* ordered TaCo₂Ga₀.₇₅Al₀.₂₅ [I4/mmm, no. 139]: r²SCAN, from the Fermi surface average plasma frequency ω_p 3.03 eV